TM predicts that Nb2W2CN (space group I-4m2) (remark: doubtful: it includes the strain energy of another functional's geometry) has a ΔE_f of -0.5 eV/atom.

r2SCAN+SOC predicts that Sc2Zn3In3 (space group Pmmm) has a ΔE_f of -0.4 eV/atom.

r2SCAN+rVV10 gives CaCuScTe₃ (space group C2/m) a ΔE_f of -1.2 eV/atom.

DFT (PBEsol) predicts that Mn₅Ga (space group Cmmm) has a ΔE_f of -0.1 eV/atom.

r2SCAN meta-GGA predicts that Hf₄GaN₂ (space group Cmcm) has a ΔE_f of -1.3 eV/atom.

r2SCAN meta-GGA gives orthorhombic perovskite CaIrO₃ a ΔE_f of -1.9 eV/atom.

r2SCAN+rVV10 gives Sc₂ZrN₂ (space group Immm) a ΔE_f of -1.8 eV/atom.

r2SCAN+rVV10 gives CsAgAsSe₃ (space group C2/m) a ΔE_f of -0.5 eV/atom.

rVV10 predicts that YHCl₂ (space group P6₃/mmc) has a ΔE_f of -2.0 eV/atom.

r2SCAN+rVV10 predicts that DyAl₃C₃ (space group P-6m2) has a ΔE_f of -0.4 eV/atom.

WC gives WNi2Si2 (space group I4/mmm) a ΔE_f of -0.3 eV/atom.

r2SCAN meta-GGA predicts that KAlSe2 (space group I4/mcm) has a ΔE_f of -1.3 eV/atom.

r2SCAN meta-GGA predicts that MgBeSi (space group F-43m) has a ΔE_f of 0.1 eV/atom.

r2SCAN meta-GGA predicts that Ti₂Rh (space group C2/m) has a ΔE_f of -0.5 eV/atom.

r2SCAN meta-GGA gives UIrAl (space group P-62m) a ΔE_f of -0.8 eV/atom.

r2SCAN meta-GGA gives BaCaPd₂Ga₂ (space group P-3m1) a ΔE_f of -0.7 eV/atom.